r²SCAN+rVV10 run on In2TeSe2 in C2/m, at a temperature of 300 K finished: lattice thermal conductivity along the a axis = 0.34 W m⁻¹ K⁻¹, lattice contribution to the b-axis thermal conductivity = 2.6 W m⁻¹ K⁻¹, lattice thermal conductivity along [001] = 0.85 W m⁻¹ K⁻¹
r2SCAN meta-GGA run on Au2Nb5Hf in P-4m2 finished: cell volume per atom = 18.1 A^3/atom
r2SCAN meta-GGA run on Sc3GaO6 in R-3 finished: heat of formation = -3.40 eV per atom
HSE06 hybrid DFT run on Ca2AsH in Cmcm, neutral vacancy on the hydrogen sublattice, supercell size: 32 atoms finished: calculated max. energy gap near EF = 0.806 eV, calculated E_LUMO − E_HOMO = 0.806 eV, net μ_spin per cell = 1 μB, largest on-site spin moment = 0.047 μB
r2SCAN meta-GGA run on BiTiHf in Pnma finished: maximum sphere-projected spin moment = 0.62 μB
r2SCAN meta-GGA run on ordered Cs0.5Rb0.5LiZnO2 in C222 finished: calculated density = 4.849 g cm⁻³, nearest-neighbor distance averaged over all atoms = 2.233 Å, a = 4.990 Å, b = 11.75 Å, unit-cell parameter c = 4.989 Å, mean interatomic distance between rubidium and its 22 nearest neighbouring atoms = 3.404 Å
r2SCAN meta-GGA run on KI2F12H in I4/mcm finished: EFG Vzz (K) = 1.26 ×10²¹ V/m², ηQ(K) = 0.00, unsigned quadrupole coupling constant (QCC) of K = 1.83 MHz, maximum potassium nuclear quadrupole resonance (NQR) frequency = 0.917 MHz, EFG Vzz (H) = 0.86 ×10²¹ V/m², ηQ(H) = 0.00
r²SCAN shifted to the HSE06 gap run on HfSc2CaS6 in R3 finished: direct absorption onset at α = 1 μm⁻¹ = 2.91 eV, calculated onset–gap separation (E_onset − E_gap) = 0.04 eV, direct absorption onset at α = 10 μm⁻¹ = 3.14 eV, optical absorption coefficient for vertical transitions at a wavelength of 589 nm = 0.00 per μm, η_max of an ideal 0.5 μm thick solar cell (direct transitions only) = 5.6 %
rVV10 run on TaNbW2Se8 in P3m1, neutral Se vacancy (site 2 of 8), 36-atom cell finished: density of states within about 0.4 eV of the Fermi energy = 0.432 states/eV per atom
HSE06 hybrid DFT run on AlZn2AgO4 in I-42m finished: calculated Eg^dir = 2.43 eV, calculated energy gap including spin-orbit interaction = 1.88 eV
BEEF-vdW run on InCu in P4/mmm finished: density of states within about 0.4 eV of the Fermi energy = 0.359 states/eV per atom
r²SCAN+rVV10 run on SnCs2Te4 in Pnma finished: bulk modulus K = 16 GPa
r²SCAN with HSE06 band edges run on Sr6CaHfB6O18 in R-3, substitutional nitrogen on the oxygen site, Wyckoff position 18f (0.04, 0.16, 0.38) finished: ZPL of the conduction-band-to-defect transition (initial charge state 0) = 4.11 eV, dFC (electron capture, initial charge state 0) = 1.32 eV, average phonon energy for electron capture in charge state 0 = 78 meV, lower bound on the Huang–Rhys factor S for electron capture in charge state 0 = 17.0, luminescence band maximum for radiative capture of an electron by the defect with charge 0 = 2.79 eV
r2SCAN meta-GGA run on Sn2AlLa in P4/mmm finished: bulk modulus K = 61 GPa
r²SCAN+rVV10 run on tetragonal TaMoN(001) on orthorhombic Sr3GeO(010) finished: minimum atom–atom distance between film and substrate = 2.03 Å, interface dipole = 0.76 eV
r2SCAN meta-GGA run on Hf3GeO8 in P-43m finished: maximum e33 over all directions = 0.94 C m⁻², largest longitudinal piezoelectric modulus d = 5.5 pC/N, maximum shear piezoelectric coefficient d = 9.5 pC/N, magnitude of the piezoelectric charge constant under hydrostatic pressure = 0.0 pC/N, maximum longitudinal piezoelectric voltage coefficient = 30.2 mV m/N, highest electromechanical coupling constant K² (thickness mode) = 1.4 %
r2SCAN meta-GGA run on Be5Pt in F-43m finished: shear modulus G = 175 GPa, Young's modulus (Y) = 393 GPa, lateral contraction ratio ν = 0.12, calculated density = 7.53 g cm⁻³, bulk modulus under hydrostatic loading = 174 GPa, universal anisotropy index A^U = 0.01
r2SCAN meta-GGA run on CuMg3Ca4 in P4/mmm finished: product of resistivity and electron mean free path along the least favourable axis = 14.2 ×10⁻¹⁶ Ω m²
r²SCAN with HSE06's shift run on amorphous Si–C–H (36 at.% Si, 43 at.% C and 21 at.% H, mass density 2.476 g cm⁻³) (remark: a learned potential made the glass; this method failed a lab check: refractive index) finished: index of refraction at 633 nm = 2.490
HSE06 hybrid DFT run on ordered Hf0.5Zr0.5O2 in Pc, substitutional scandium on the hafnium site neighboring substitutional lanthanum on the hafnium site, ordered alloy phase (remark: the host may rearrange around La_Hf–Sc_Hf(+2); the host may rearrange around La_Hf(+2); the host may rearrange around Sc_Hf(+1)) finished: pairing energy (Fermi level at the host's own trapped hole's level, > 0 is attractive) = 0.90 eV
r²SCAN+rVV10, corrected for spin-orbit coupling run on kyawthuite (BiSbO4) in C2/c finished: heat of formation = -1.51 eV per atom
r2SCAN meta-GGA run on Al2ZnCuIr2Zr3 in Amm2 finished: Drude plasma frequency = 3.57 eV, vF,rms = 4.40 ×10⁵ m/s, product of resistivity and mean free path = 18.7 ×10⁻¹⁶ Ω m², ħω_p,min = 1.76 eV, max. plasma freq. = 5.55 eV, ρ0λ along the best axis = 8.25 ×10⁻¹⁶ Ω m²
r2SCAN meta-GGA run on Zn3BaRb2F12 in R-3m finished: m(Zn) = 0.22 μB
HSE06 hybrid DFT run on Pb2(BO3)Br in P321, Br vacancy finished: transition level ε(+/0) measured from the VBM = 3.54 eV, transition level ε(+/0) measured down from the CBM = 0.74 eV, transition level ε(0/-) measured from the VBM = 3.82 eV, transition level ε(0/-) measured down from the CBM = 0.47 eV